Simulation summary

BaCuScSe3 (Cmcm) was studied in r2SCAN, where its cell volume V (Z = 4) equals 579.6 Å³.
Within PBE, the hafnium zirconium niobium oxide Hf₂ZrNbO₈ (Pmm2) is found to have a volume of the unit cell of 134.2 Å³ and a number of atoms in the cell of 12.
In7Sn2 (P-31m) was studied in r2SCAN, where its unit cell volume (Z = 1) equals 239.3 Å³.
Within PBEsol, intermetallic FeNi₂Au (R3̄m) is found to have a unit cell volume (hexagonal axes, Z = 3) of 151.2 Å³.
YSc2InN4 (I4/mmm) was studied in r2SCAN+rVV10, where its cell volume (Z = 2) equals 201.2 Å³.
Within PBEsol+U, SrTiF₆ (strontium hexafluorotitanate) (R3̄m) is found to have a unit cell volume (hexagonal axes) of 310.4 Å³ and a number of formula units Z of 3.
UFe2P2 (I4/mmm) was studied in SevenNet-0 (machine-learned potential), where its volume of the unit cell (10 atoms) equals 135.4 Å³.
Zn₂SSe (P4̄m2) was studied in LDA, where its unit-cell volume equals 80.86 Å³, its number of formula units Z equals 1 and its volume per atom equals 20.22 Å³.